| formula | volume of the conventional unit cell [Å³], measured |
|---|---|
| MoS2 (2H, P63/mmc, Z = 2) | 106.4 |
| GdCo2 (MgCu2 type, Fd-3m, 24 atoms per cell, X-ray diffraction) | 382.3 |